Zn3S2Se in P63mc, at 6 GPa by MN15-L => calculated direct gap Eg,dir 2.801 eV